DFT results

Task: estimate the r2SCAN result for Bi₂SrTe₄ (R3̄m).
Answer: conventional cell volume (hexagonal axes, 21 atoms) 776.2 Å³ and volume per atom 36.96 Å³

Task: estimate the SevenNet-0 (machine-learned potential) result for Cd₂Ba₃Sb₄ (C2/m).
Answer: conventional cell volume 656.4 Å³ and number of formula units Z 2

Q: What does PBEsol give for La5YAu4Cd2 (I4mm)?
A: The conventional cell volume (Z = 2) is 627.0 Å³ and the volume per atom is 26.13 Å³.

Task: estimate the rigid-ion Morse (force field) result for MgCo7O8 (P3m1) (remark: not the ground state).
Answer: conventional cell volume (Z = 1) 191.8 Å³

Q: What does PBE give for SnZrPb₂O₆ (P4/mmm)?
A: The conventional cell volume is 145.1 Å³ and the number of atoms in the cell is 10.

Task: estimate the r2SCAN result for Al₁₃La₄ (C2/m).
Answer: conventional cell volume 756.8 Å³ and number of formula units Z 2

Q: What does r2SCAN give for ZnIr₃B₂ (P4₂/mmc)?
A: The conventional cell volume (12 atoms) is 141.2 Å³ and the volume per atom is 11.77 Å³.

Q: What does PBE give for rock-salt manganese(II) oxide (remark: not the ground state)?
A: The conventional cell volume is 87.93 Å³, the number of atoms in the cell is 8 and the volume per atom is 10.99 Å³.